We ran r²SCAN on tetragonal ZrNiIn5 [P4/mmm, #123] and found that its distance to the convex hull is 52 meV atom⁻¹, its cohesive energy Ec is 3.42 eV/atom, its density of states at the Fermi energy is 0.44 per eV per atom, its unrenormalized Sommerfeld coefficient γ0 is 7.28 mJ/(mol K²) and its volumetric mass density is 8.15 g/cm^3.
When HfCo2Ga3 [P6/mmm] is calculated with r²SCAN, the distance to the convex hull is 99 meV atom⁻¹, the cohesive energy Ec is 4.34 eV/atom, the density of states at the Fermi energy is 0.33 per eV per atom, the unrenormalized Sommerfeld coefficient γ0 is 4.74 mJ/(mol K²), the volumetric mass density is 9.93 g/cm^3 and the formation energy per atom including spin-orbit coupling is -0.283 eV/atom.
We ran r²SCAN on orthorhombic Hf2ZrSi [Cmcm, #63] and found that its distance to the convex hull is 70 meV atom⁻¹, its cohesive energy Ec is 6.31 eV/atom, its density of states at the Fermi energy is 0.71 per eV per atom, its unrenormalized Sommerfeld coefficient γ0 is 6.64 mJ/(mol K²), its volumetric mass density is 9.75 g/cm^3 and its formation energy per atom including spin-orbit coupling is -0.539 eV/atom.
When Hf4NbC5 [I4/m] is calculated with r²SCAN, the distance to the convex hull is 2 meV atom⁻¹, the cohesive energy Ec is 8.01 eV/atom, the density of states at the Fermi energy is 0.19 per eV per atom, the unrenormalized Sommerfeld coefficient γ0 is 4.4 mJ/(mol K²), the volumetric mass density is 11.8 g/cm^3 and the formation energy per atom including spin-orbit coupling is -1.011 eV/atom.
We ran r²SCAN on orthorhombic Zr4IrPd [Cmmm, #65] and found that its distance to the convex hull is 31 meV atom⁻¹, its cohesive energy Ec is 6.26 eV/atom, its density of states at the Fermi energy is 0.59 per eV per atom, its unrenormalized Sommerfeld coefficient γ0 is 8.28 mJ/(mol K²), its volumetric mass density is 9.36 g/cm^3 and its formation energy per atom including spin-orbit coupling is -0.592 eV/atom.
We ran r²SCAN on tetragonal ScFe4Ge2 [P4_2/mnm, #136] and found that its distance to the convex hull is 74 meV atom⁻¹, its cohesive energy Ec is 4.58 eV/atom, its density of states at the Fermi energy is 0.62 per eV per atom, its unrenormalized Sommerfeld coefficient γ0 is 10.29 mJ/(mol K²) and its volumetric mass density is 6.91 g/cm^3.
We ran r²SCAN on tetragonal MnCo3Al2 [P4/mmm, #123] and found that its distance to the convex hull is 28 meV atom⁻¹, its cohesive energy Ec is 4.49 eV/atom, its density of states at the Fermi energy is 0.34 per eV per atom, its unrenormalized Sommerfeld coefficient γ0 is 4.80 mJ/(mol K²) and its volumetric mass density is 6.87 g/cm^3.
We ran r²SCAN on tetragonal WPt12In3 [P4/mmm, #123] and found that its distance to the convex hull is 0.0 meV atom⁻¹, its cohesive energy Ec is 5.62 eV/atom, its density of states at the Fermi energy is 0.50 per eV per atom, its unrenormalized Sommerfeld coefficient γ0 is 18.9 mJ/(mol K²), its volumetric mass density is 18.65 g/cm^3 and its formation energy per atom including spin-orbit coupling is -0.378 eV/atom.
When Ti2Pt2InAl [P-6m2] is calculated with r²SCAN, the distance to the convex hull is 78 meV atom⁻¹, the cohesive energy Ec is 5.25 eV/atom, the density of states at the Fermi energy is 0.54 per eV per atom, the unrenormalized Sommerfeld coefficient γ0 is 7.68 mJ/(mol K²), the volumetric mass density is 10.57 g/cm^3 and the formation energy per atom including spin-orbit coupling is -0.782 eV/atom.
When Zr3Ni4Si2 [P-62m] is calculated with r²SCAN, the distance to the convex hull is 72 meV atom⁻¹, the cohesive energy Ec is 5.70 eV/atom, the density of states at the Fermi energy is 0.89 per eV per atom, the unrenormalized Sommerfeld coefficient γ0 is 18.90 mJ/(mol K²) and the volumetric mass density is 7.07 g/cm^3.
When tetragonal NbV3W4 [P4/mmm, #123] is calculated with r²SCAN, the distance to the convex hull is 56 meV atom⁻¹, the cohesive energy Ec is 6.58 eV/atom, the density of states at the Fermi energy is 0.77 per eV per atom, the unrenormalized Sommerfeld coefficient γ0 is 14.64 mJ/(mol K²), the volumetric mass density is 13.55 g/cm^3 and the formation energy per atom including spin-orbit coupling is -0.025 eV/atom.
We ran r²SCAN on monoclinic Rh3Cu [C2/m, #12] and found that its distance to the convex hull is 36 meV atom⁻¹, its cohesive energy Ec is 5.02 eV/atom, its density of states at the Fermi energy is 0.92 per eV per atom, its unrenormalized Sommerfeld coefficient γ0 is 8.64 mJ/(mol K²) and its volumetric mass density is 11.64 g/cm^3.